Computed values

Q: What does r2SCAN meta-GGA give for MgNpS3 in #11?
A: The EFG tensor eigenvalue V_zz for Mg is -0.63 ×10²¹ V/m², the η_Q(Mg) is 0.18, the magnitude of the Mg quadrupole coupling constant is 3.05 MHz and the highest ν_NQR(Mg) is 0.908 MHz.

Q: What does r2SCAN meta-GGA give for TiNiIn5 in P4/mmm?
A: The EFG tensor eigenvalue V_zz for Ti is 0.71 ×10²¹ V/m², the η_Q(Ti) is 0.00, the magnitude of the Ti quadrupole coupling constant is 4.23 MHz, the highest ν_NQR(Ti) is 0.905 MHz, the EFG tensor eigenvalue V_zz for Ni is -0.27 ×10²¹ V/m² and the η_Q(Ni) is 0.00.